First-principles data

With HSE06, we obtain for CaMg2Bi2 (P-3m1) a unit cell volume of 150.7 Å³ and a number of atoms in the cell of 5.

Calculations on ordered Ga0.75Al0.25P (P3m1, #156) with SevenNet-l3i5 (machine-learned potential) yield a conventional cell volume (8 atoms) of 166.9 Å³ and a volume per atom of 20.87 Å³.

Calculations on Ba4Mg3(CO3)6(C2O4) (P-1, #2) with PBE0 yield a volume of the conventional unit cell (37 atoms) of 465.1 Å³.

With GGA-PBEsol, we obtain for Sc2GaN3 (Pmmm, #47) a volume of the conventional unit cell (12 atoms) of 128.4 Å³ and a volume per atom of 10.70 Å³.

Calculations on BiSF (Pnma, #62) with rev-vdW-DF2 yield a cell volume V of 227.4 Å³ and a number of formula units Z of 4.

With GFN1-xTB (tight binding), we obtain for PbGeSi4N8 (Pm) a unit cell volume (14 atoms) of 171.2 Å³.

With SevenNet-l3i5 (machine-learned potential), we obtain for Sc2SbO2 (I4/mmm, #139) a unit cell volume (Z = 2) of 174.8 Å³.

With GGA-PBEsol, we obtain for LaIr3B (Pm-3m, #221) a unit cell volume (Z = 1) of 77.34 Å³.